Compound	Symmetry	Case	Method	Remark	Result	lab value
Na2In2SeS3	No. 5	-	r2SCAN+rVV10	-	mean electron effective mass 0.29 m_e	-
Ca4PNSe	No. 63	-	HSE06 with spin–orbit coupling	-	undoped conductivity over relaxation time (900 K) 0.00013 ×10¹⁸ per Ω m s	-
Sc4Rh3Au	No. 123	-	r2SCAN	-	mean Bader basin volume (Sc) 10.4 Å³; mean Bader basin volume (Rh) 23.6 Å³; mean Bader basin volume (Au) 26.0 Å³	-
La2O2S	P63/mmc	-	r2SCAN shifted to the HSE06 gap	-	refractive index at 589 nm (across c) 2.21; refractive index at 589 nm (along c) 2.24	La2O2S (hexagonal, P-3m1): refractive index 2.2 (single crystal)
ZnGa2O4(100) [Fd-3m] on AgAlO2(10-10) [P63/mmc]	-	-	r2SCAN+rVV10	-	shortest distance across 1.80 Å	-
La2Cu4Ga3Ge	No. 115	-	r2SCAN	-	elastic constant (C11) 164 GPa; elastic constant (C12) 41.1 GPa; elastic constant (C13) 76.9 GPa; elastic constant (C33) 131 GPa; elastic constant (C44) 46.5 GPa; elastic constant (C66) 34.9 GPa	-
Ti3MoC4	No. 221	-	r2SCAN	-	shear modulus 214 GPa; Young's modulus 515 GPa	-
CaU(PO4)2	No. 62	-	r2SCAN+U	-	electron density of states mass 5.1 m_e; effective density of conduction states at 300 K 2.9e+20 per cm³; distance to the next conduction band of its spin 0.00 eV; distance to the conduction bottom of the other spin 1.01 eV; hole mass 39 m_e; hole density of states mass 22 m_e	-
chalcopyrite CdGeAs2	-	C_As	r2SCAN+rVV10 with HSE06 band edges	-	transition level above valence band (0/-1) 0.01 eV; transition level below conduction band (0/-1) 0.51 eV	-
Ca3Pb(CO3)4	No. 155	-	r2SCAN	-	electron density of states mass 12 m_e; effective density of conduction states at 300 K 1e+21 per cm³; distance to the next conduction band 0.00 eV; hole mass 5.4 m_e; hole density of states mass 4.9 m_e; effective density of valence states at 300 K 2.8e+20 per cm³	-
SrAu4Al4	No. 87	-	r2SCAN	-	bulk modulus 92 GPa	-
Au3In3Sb	No. 148	Cd_In, site fraction 1/12	vdW-DF-C09	doubtful	density of states within about 0.4 eV of the Fermi level 0.348 states/eV per atom	-
V2Pt9In	No. 123	-	r2SCAN	-	quadrupole coupling size (In) 57.8 MHz; highest NQR line (In) 9.63 MHz	-
wolframite InTaO4	P2/c	Ta vacancy, in the growth that favours it most	r2SCAN with HSE06 band edges	further charges may be stable	formation energy with Fermi level at valence band top (charge +3) 4.49 eV; formation energy with Fermi level at valence band top (charge +2) 5.47 eV; formation energy with Fermi level at valence band top (charge +1) 6.65 eV; formation energy with Fermi level at valence band top (charge 0) 7.70 eV; formation energy with Fermi level at valence band top (charge -1) 9.73 eV; formation energy with Fermi level at valence band top (charge -2) 12.56 eV	-
NiAl deposited on CdZnTe2(001)	-	-	r2SCAN with HSE06 band edges	this method failed a lab check: a barrier's change between two contacts on one III–V crystal; this method failed a lab check: a barrier's change between two nitrides or other such compounds on Si or Ge	electron barrier 0.68 eV; hole barrier 0.79 eV	-
Y2Ni2Se	No. 166	-	r2SCAN	-	formation energy -1.06 eV/atom	-
LaCoF7	No. 14	-	r2SCAN+U	-	nearest neighbours (Co–F) 1.78 Å; nearest neighbours (La–F) 2.31 Å	-
Ba2Ag2ZnO2Se2	No. 139	-	HSE06	-	calculated least direct gap 1.43 eV; calculated band gap with spin-orbit coupling 1.34 eV	-
SrPd5Sn3	No. 63	-	r2SCAN	-	plasma frequency 3.31 eV; rms Fermi velocity 4.40 ×10⁵ m/s; resistivity times mean free path 22.0 ×10⁻¹⁶ Ω m²; lowest plasma frequency 2.88 eV; highest plasma frequency 3.96 eV; resistivity times mean free path along best axis 16.3 ×10⁻¹⁶ Ω m²	-
NbN(10-11) [P-6m2] on MgAl2Se4(0001) [R-3m]	-	-	r2SCAN+rVV10	-	shortest distance across 2.74 Å; interface dipole 0.08 eV	-
VCo2Ga deposited on β-Ga2O3(100)	-	-	r2SCAN with HSE06 band edges	this method failed its lab check	electron barrier 0.51 eV; hole barrier 3.68 eV	-
RaHfO3	No. 221	-	DD-r2SCANH	-	calculated smallest direct gap 6.158 eV	-
Ba3Nb2S7	No. 139	-	r2SCAN+rVV10	-	electrons per atom (filled shells, Ba 5p) 6.0; band centre from the Fermi level (filled shells, Ba 5p) -13.37 eV; electrons per atom (filled shells, Nb 4d) 4.1; electrons per atom (filled shells, S 3p) 4.9; band centre from the Fermi level (filled shells, S 3p) -3.39 eV	-
La6PdAu	I4/mmm	-	r2SCAN	-	plasma frequency 3.20 eV; rms Fermi velocity 3.17 ×10⁵ m/s; resistivity times mean free path 16.6 ×10⁻¹⁶ Ω m²; lowest plasma frequency 2.90 eV; highest plasma frequency 3.35 eV; resistivity times mean free path along best axis 15.6 ×10⁻¹⁶ Ω m²	-